First-principles data

r2SCAN meta-GGA gives Ba2DyNpO6 [C2/m] a V/N of 16.4 Å^3/atom.
r2SCAN+rVV10 predicts that Fr4Sb2Se5 [Cm] has a V/N of 44.5 Å^3/atom.
r2SCAN+rVV10 gives NaIn(IO<sub>3</sub>)<sub>4</sub> [#14] a V/N of 14.8 Å^3/atom.
BEEF-vdW gives In<sub>4</sub>BAs<sub>3</sub>Sb<sub>2</sub> [#160] (biaxial ε<sub>∥</sub> = +0.5%, (11-20) plane) a V/N of 29.5 Å^3/atom.
GGA-PBEsol predicts that Hf3SnO8 [P-43m] has a V/N of 11.0 Å^3/atom.
HSE06 hybrid DFT gives Rh<sub>2</sub>PtAl [#123] a V/N of 13.9 Å^3/atom.
r2SCAN+SOC gives Ta<sub>6</sub>MoRh [#65] a V/N of 17.0 Å^3/atom.
r2SCAN meta-GGA gives TaSbAs [#1] a V/N of 20.4 Å^3/atom.
r2SCAN meta-GGA predicts that Zr3Cu9Al2 [Immm] has a V/N of 14.5 Å^3/atom.
GGA-PBEsol predicts that AgIn [#51] has a V/N of 19.7 Å^3/atom.
r2SCAN meta-GGA predicts that MoTiHf2O8 [C2/m] has a V/N of 11.7 Å^3/atom.
r2SCAN meta-GGA gives ReMnGe<sub>2</sub> [#4] a V/N of 14.7 Å^3/atom.
r2SCAN meta-GGA predicts that Pb<sub>6</sub>HfO<sub>8</sub> [#225] has a V/N of 18.0 Å^3/atom.
PBEsol+D3 predicts that NaIBr<sub>2</sub> [#166] (remark: doubtful: it relaxed to a cell whose proportions differ from the given one's by over 8%) has a V/N of 33.3 Å^3/atom.
r2SCAN meta-GGA predicts that MnRh<sub>5</sub>In<sub>4</sub> [#123] has a V/N of 16.0 Å^3/atom.
r2SCAN meta-GGA predicts that CsKNa<sub>2</sub>Te<sub>2</sub> [#11] has a V/N of 37.9 Å^3/atom.
TM predicts that YCr<sub>2</sub>Si<sub>2</sub> [#139] (biaxial ε<sub>∥</sub> = -2%, (001) plane) has a V/N of 15.5 Å^3/atom.
r2SCAN meta-GGA gives Sc2WIr5B2 [P4/mbm] a V/N of 13.8 Å^3/atom.
HSE06 hybrid DFT gives AgSn2 [Fm-3m] (-1.6% biaxial strain in the (111) plane) a V/N of 26.2 Å^3/atom.
r2SCAN meta-GGA predicts that Au<sub>3</sub>Ge<sub>4</sub> [#12] has a V/N of 20.0 Å^3/atom.
r2SCAN+rVV10 gives PbB<sub>2</sub>O<sub>3</sub>F<sub>2</sub> [#157] a V/N of 10.2 Å^3/atom.
r2SCAN meta-GGA gives Sr<sub>2</sub>CuAu<sub>3</sub>Sn<sub>4</sub> [#115] a V/N of 24.5 Å^3/atom.
r2SCAN meta-GGA predicts that GaVO<sub>4</sub> [#82] has a V/N of 19.5 Å^3/atom.
GGA-PBEsol gives Mg2Cd4SeTe5 [P3m1] a V/N of 32.8 Å^3/atom.